{"formula": "Fr6AlSb3", "sg": "P21/m", "xc": "r²SCAN+rVV10", "cell volume per atom [Å³/atom]": 46}
{"formula": "MnZn3O4", "sg": "I-42m, #121", "xc": "r²SCAN+U", "heat of formation [eV atom⁻¹]": -1.8}
{"formula": "cubic spinel Ge3N4", "case": "P_N center", "xc": "r²SCAN with HSE06 band edges", "remark": "further charges may be stable", "zero-phonon line energy E_ZPL for capture of an electron by the defect with charge +4 [eV]": 1.95, "d_FC (electron capture, initial charge state +4) [eV]": 0.76, "average phonon energy for electron capture in charge state +4 [meV]": 64, "lower bound on the Huang–Rhys factor S for electron capture in charge state +4": 11.8, "classical barrier for nonradiative electron capture in the +4 charge state [eV]": 0.47, "luminescence band maximum for radiative capture of an electron by the defect with charge +4 [eV]": 1.20}
{"formula": "CsNd2CuSe4", "sg": "P2/m", "xc": "HSE06", "density ρ [g/cm3]": 5.57, "E_compound − E_competing phases [meV/atom]": 42}
{"formula": "Cu2KCsC4", "sg": "P4/mmm, #123", "xc": "SevenNet-0 (machine-learned potential)", "elastic stiffness constant C44 [GPa]": 2.94, "Voigt-Reuss-Hill Poisson ratio ν_VRH": 0.257}
{"formula": "ZnGeN2", "sg": "P21/c, #14", "case": "(1 0 0) surface plane, Zn termination above N, from the bulk band edges", "xc": "HSE06", "E_vac − E_CBM [eV]": 3.0}
{"formula": "μ-Co7Nb6", "sg": "R-3m, #166", "case": "-2% [0001] uniaxial strain", "xc": "PBEsol", "mean strain normal to the load axis [%]": 0.592}
{"formula": "AlCo2Pr2", "sg": "C2/c, #15", "xc": "r2SCAN", "PDOS(E_F) of praseodymium 5d orbitals per eV per atom of Pr": 0.65, "PDOS(E_F) of cobalt 3d orbitals per eV per atom of Co": 0.77, "PDOS(E_F) of aluminum 3p orbitals per eV per atom of Al": 0.45}